## YAu2Al4Si [P4/nmm]
DFT-r2SCAN results
formation energy from the elements: -0.6 eV/atom

## RbAu(SeO4)2 [C2/m], T = 300 K
DFT-r2SCAN results
50% thermal conductivity accumulation frequency at 100 nm grain size: 62 cm⁻¹
90% thermal conductivity accumulation frequency at 100 nm grain size: 485 cm⁻¹

## MnRh2Se4 [Fd-3m]
DFT-r2SCAN results
theoretical VBM–CBM gap: 0.7 eV

## Lu2Au2Sn [P4_2/mnm]
DFT-r2SCAN results
volume: 22 Å³ per atom

## V5Cr4Fe [P4/mmm]
r2SCAN + SOC results
spin magnetisation: 0.23 T

## NiIn(BO3)2 [P-1]
r2SCAN+U results
shear modulus: 82.9 GPa
elastic modulus: 213 GPa
Poisson's ratio (μ): 0.28
crystal density: 5.14 g/cm^3
bulk modulus −V(∂P/∂V): 156 GPa
universal anisotropy factor AU: 0.67

## ordered Hg0.5Cd1.5AsBr [Pmma]
r2SCAN+rVV10 results
energy above the hull (EAH): 26 meV atom⁻¹
energy of cohesion: 2.18 eV/atom
crystal density: 5.91 g/cm^3
ΔEf with SOC: -0.449 eV/atom

## ordered Ga0.5Al0.5N [R3m], +1% isotropic strain within the (0001) plane
PET-OMat-S (machine-learned potential) results
κl,avg (300 K): 111.5 W/m-K
lattice thermal conductivity perpendicular to the c axis at 300 K: 122.9 W/m-K
κph ∥ c at 300 K: 88.75 W/m-K
average lattice thermal conductivity of the isotopically pure crystal at 300 K: 118.3 W/m-K